Calculated properties

[r2SCAN] LaAuGe (space group P63mc): cell volume = 143.6 Å³, number of atoms in the cell = 6
[rev-vdW-DF2] TaMo (space group R-3m): volume of the conventional unit cell (hexagonal axes) = 400.6 Å³, number of atoms in the cell = 24